{"formula": "lawrencite (FeCl2)", "sg": "R-3m", "xc": "r²SCAN+rVV10", "cohesive energy per atom [eV atom⁻¹]": 3.66, "experimental value": "cohesive energy 3.47 eV per atom (heats of formation)"}
{"formula": "BN", "sg": "F-43m", "xc": "r²SCAN+rVV10", "cohesive energy per atom [eV atom⁻¹]": 6.94, "experimental value": "cohesive energy 6.7 eV per atom (zincblende)"}
{"formula": "α-trizinc diphosphide", "sg": "P42/nmc, No. 137", "xc": "r²SCAN", "cohesive energy per atom [eV atom⁻¹]": 2.51}